r²SCAN with HSE06 band edges predicts that nitrogen-site phosphorus in phenacite-type trigermanium tetranitride (Wyckoff position 6h (0.33, 0.3, 0.25)) has a zero phonon line (electron capture at charge +1) of 2.67 eV, a relaxation energy (electron capture at charge +1) of 0.90 eV, a mean phonon energy (electron capture at charge +1) of 50 meV, a lower bound on the Huang Rhys factor (electron capture at charge +1) of 18.2, a classical barrier to nonradiative capture (electron capture at charge +1) of 0.86 eV and an emission peak if radiative (electron capture at charge +1) of 1.77 eV.